DFT results

- bixbyite In2O3 (Ia-3), C on O's site next to Mo on In's site: r2SCAN meta-GGA (remark: a level of C_O–Mo_In may be missing) pair binding energy ((C_O–Mo_In)^••• from C_O^•• + Mo_In^•, isolated defects minus complex) 0.98 eV
- monoclinic ordered In0.5Al0.5Sb (P2/m): PET-MAD-S 1.6 (machine-learned potential) heat of formation 0.08 eV per atom
- SrCa3SiGe (Pmc21): r2SCAN meta-GGA crystal density 2.929 g/cm³, mean nearest-neighbour (NN) spacing 3.059 Å
- cubic BiRh3 (Pm-3m): r2SCAN meta-GGA bulk modulus 201 GPa
- triclinic C12H21CuN2Si (P-1): r2SCAN+rVV10 heat of formation -0.12 eV per atom
- orthorhombic BaGe2O5 (Cmce), 300 K: r2SCAN meta-GGA upper cut-off frequency enclosing 50% of the integrated spectral thermal conductivity κ(ω) 59 cm⁻¹, upper cut-off frequency enclosing 90% of the integrated spectral thermal conductivity κ(ω) 246 cm⁻¹
- monoclinic AgSrF5 (C2/c): r2SCAN shifted to the HSE06 gap refractive index along a* (λ = 589 nm) 1.82, refractive index nb at 589 nm 2.17, refractive index along the c axis at 589 nm 4.62
- cubic Sc3Sb (Pm-3n): r2SCAN meta-GGA lowest ω_opt(Γ) (< 0 if imaginary) 90.79 cm⁻¹
- C4HN5 (P21/c): HSE06+D3(BJ) theoretical energy band gap 5.13 eV
- rhombohedral BaCo2As2O8 (R-3): r2SCAN+U electron band mass 0.43 m_0
- AlGaO2 (Imm2): DFT (PBEsol) (remark: doubtful: the cell and its end members may not have kept one structure) alloy formation enthalpy from the Immm parent compounds GaO and AlO -48.60 meV/atom
- hexagonal AlCuNiHf (P63mc): r2SCAN meta-GGA reflectance at a wavelength of 450 nm 49 %, reflectance at a wavelength of 550 nm 46 %, reflectance at a wavelength of 633 nm 43 %, reflectance at a wavelength of 650 nm 41 %
- orthorhombic PtK2As2 (Cmcm), hole carriers: HSE06 + spin-orbit coupling thermopower at 600 K for a doping level of 1e+18 cm⁻³ 658 μV/K, thermopower at 600 K for a doping level of 1e+19 cm⁻³ 470 μV/K, thermopower at 600 K for a doping level of 1e+20 cm⁻³ 270 μV/K, thermopower at 600 K for a doping level of 1e+21 cm⁻³ 57 μV/K
- WV3S8 (P-6m2): DFT-LDA (remark: doubtful) heat of formation -1.06 eV per atom
- Tb2HfS5 (Pnma): HSE06 hybrid DFT (remark: 4f levels left out) theoretical smallest valence-to-conduction band separation at the same k-point 1.96 eV, bandgap calculated with spin–orbit coupling (SOC) 1.92 eV, theoretical minimum direct band gap with spin-orbit coupling 1.92 eV
- Zr6C3N2 (C2/m), (131) surface, ending in Zr6C3N2 over Zr6C3N2: r2SCAN meta-GGA surface energy γ 1.78 J m⁻²